According to r2SCAN meta-GGA, CRu2SiY (Cmcm, No. 63) has a volume of 14.9 Å³ per atom.

According to r2SCAN meta-GGA, Co on Si's site in amorphous Si2N2O (mean over sites) (remark: the same calculation in HSE06 failed its lab check in oxides; a learned potential made the glass) has a transition level above valence band (+1/0) of -0.20 eV, a transition level above valence band (0/-1) of 0.65 eV, a transition level above valence band (-1/-2) of 1.98 eV and a transition level above valence band (+1/-1) of 0.22 eV.

According to the bands' velocities (r2SCAN, with PBEsol's spin-orbit correction), Ta5W2Mo2B2 (Cmmm) (spin-orbit: if heavy) has a plasma energy in r2SCAN, with any correction for spin-orbit coupling of 5.01 eV.

At the r2SCAN+rVV10 level, Sc12Os3Br16 (P-1) shows a calculated band gap of 0.34 eV.